Compound, Symmetry, System, Theory, Result
monoclinic Mn2AgTl3Se6, C2/m, -, r2SCAN, distance to the convex hull 40 meV per atom; atomization energy per atom 3.06 eV atom⁻¹; D(E_F) 0.45 per eV per atom; band-structure Sommerfeld coefficient γ_band 12.6 mJ/(mol K²); crystallographic density D_x 7.53 g/cm³; formation enthalpy with spin-orbit coupling -0.471 eV atom⁻¹
orthorhombic CuAgNiCo, Pmm2, uniaxially strained by -1% along [001], PBEsol+DMFT, γ 99.04 mJ/(mol K²)
rhombohedral ZrHf2N2, R-3m, -, r2SCAN, specific heat capacity at room temperature 0.223 J/(g K); electronic specific heat C_el 1.0 J/(mol K)
tetragonal In2PAs, P-4m2, -, PET-OMAD-S (machine-learned potential), softest optical mode frequency at q = 0 (negative if unstable) 45.64 cm⁻¹; linear CTE α_avg (300 K) 5.850 ppm/°C; Grüneisen parameter at room temperature 0.710; heat capacity C_p at room temperature 93.28 J/(mol K); S(298.15 K) 142.88 J/(mol K)